Simulation summary

1. Ni2LiSi(110) in Fm-3m, cubic, thickness t = 3.9 Å: DFT-PBEsol density of states within about 0.2 eV of the Fermi level 0.351 states/eV per atom
2. FeRu2LaO6 in R3, rhombohedral: DFT-r2SCAN density of states within about 0.2 eV of the Fermi level 0.406 states/eV per atom, spin polarisation near the Fermi level -99.49 %, largest spin moment on one atom 3.919 μB
3. BaCaZnMg in F-43m: DFT-r2SCAN density of states within about 0.2 eV of the Fermi level 0.869 states/eV per atom, mean Fermi velocity 3.786 10⁵ m/s, Drude plasma energy (mean over directions) 3.288 eV, resistivity times mean free path, ρλ (mean over directions) 20.30 10⁻¹⁶ Ω m²
4. Pd4Cr in I4/m, tetragonal: AM05 (remark: not the ground state) density of states within about 0.2 eV of the Fermi level 1.384 states/eV per atom, spin polarisation near the Fermi level 63.04 %, largest spin moment on one atom 2.957 μB
5. SnRh2Ba in Pmmn, orthorhombic: DFT-r2SCAN density of states within about 0.2 eV of the Fermi level 0.660 states/eV per atom, energy relative to the R-3m structure 23.30 meV/atom
6. Ti4Si3Pt in Cmmm: r2SCAN+SOC density of states within about 0.2 eV of the Fermi level 0.570 states/eV per atom
7. VHfS2Se2 in C2/m, monoclinic: vdW-DF-cx density of states within about 0.2 eV of the Fermi level 0.485 states/eV per atom, spin polarisation near the Fermi level 82.51 %, largest spin moment on one atom 1.113 μB
8. Sn4PtIr(101) in P4/mmm, tetragonal, thickness t = 7.4 Å: DFT-r2SCAN density of states within about 0.2 eV of the Fermi level 0.350 states/eV per atom